Simulation summary

[GLLB-SC] HgCd3Se2Te2 in Cmm2: hole conductivity effective mass (directional harmonic mean) = 0.126 mₑ
[r2SCAN+rVV10] pentascandium octachloride in C2/m: log-log slope of magnetic moment versus volume = 1.09, hydrostatic bulk modulus = 26.7 GPa
[r2SCAN+rVV10] BaAu2GeSe4 in I222: min ω_opt(Γ) = 28 cm-1, ω_max(Γ) with LO–TO splitting = 280 cm-1, largest principal static dielectric constant = 15.2
[DFT-r2SCAN] Sc2ZrIr in Pnma: mean net atomic charge of Sc from Bader analysis = 1.37 e, mean net atomic charge of Zr from Bader analysis = 0.52 e, mean net atomic charge of Ir from Bader analysis = -3.25 e